DFT results

CsBaCl3 (P4/mbm), on the lattice of CsSrCl3; hybrid DFT (HSE06); calculated smallest valence-to-conduction band gap at the same k-point: 6.553 eV
HfNb₂Si₂C₅ (R3m, #160), -4.5% biaxial (0001) strain at constant perpendicular cell length; DFT (r2SCAN); calculated energy gap: 0.00 eV
Eu₂Zn(BO₃)₂ (C2/m, #12); DFT (r2SCAN); E_f: -2.72 eV/atom
Re on amorphous HfSiO4; DFT (r2SCAN) (remark: a learned potential made the glass); separated-electrode WF: 4.542 eV; unrelaxed work of adhesion: 1.571 J/m²